HSE06 hybrid DFT gives ordered In0.25Ga0.75Sb0.5As0.5 (Pmm2) a conventional cell volume (8 atoms) of 217.8 Å³.

r2SCAN meta-GGA predicts that Be5 Ni2 (P6/mmm) has a cell volume V (7 atoms) of 58.94 Å³ and a volume per atom of 8.420 Å³.

r2SCAN+rVV10 gives LuAgZnTe3 (R3m) a unit-cell volume (hexagonal axes, 18 atoms) of 532.4 Å³.

DFT-LDA gives Sn2WMoS8 (Pmm2) a unit cell volume (12 atoms) of 229.5 Å³.

HISS gives Cr1 O7 P2 Zn1 (P1) a unit cell volume of 123.6 Å³ and a number of formula units Z of 1.

vdW-DF predicts that germanium telluride (GeTe) (Fmmm) (remark: doubtful: it relaxed to a cell whose proportions differ from the given one's by over 8%) has a unit cell volume (Z = 8) of 545.3 Å³ and a volume per atom of 34.08 Å³.

r2SCAN meta-GGA gives Ge1 Sn5 Y8 (I-4) a unit cell volume of 785.7 Å³, a number of formula units Z of 2 and a volume per atom of 28.06 Å³.

DFT (PBE) gives Cs2HgS2 (I4/mmm) a unit cell volume of 446.9 Å³ and a number of formula units Z of 2.

DFT (PBEsol) predicts that Mo1 Nb1 (R-3m) has a unit-cell volume (hexagonal axes, 6 atoms) of 100.6 Å³.

r2SCAN+rVV10 predicts that La3FeBr3 (P21/m) has a unit cell volume of 441.4 Å³ and a number of atoms in the cell of 14.

HISS gives Pb5Se4Te (C2/m) a cell volume V of 601.8 Å³, a number of formula units Z of 2 and a volume per atom of 30.09 Å³.

DFT (PBEsol) gives Hf1 La1 Na1 O6 Sn1 (I-4) a unit cell volume (20 atoms) of 259.4 Å³.

r2SCAN meta-GGA predicts that Al3 Ga1 N3 Sb1 (Amm2) has a unit cell volume (Z = 2) of 225.0 Å³.

DFT (PBEsol) predicts that Ba4Mg2P3Cl3 (C2/m) has a unit-cell volume (24 atoms) of 748.0 Å³ and a volume per atom of 31.17 Å³.

rVV10 gives InGaTe2S (Cm) a cell volume (Z = 4) of 599.7 Å³.

PET-MAD-S 1.6+D3(BJ) (machine-learned potential) gives indium monosulfide (InS) (R3m) a unit cell volume (hexagonal axes) of 314.9 Å³ and a number of formula units Z of 6.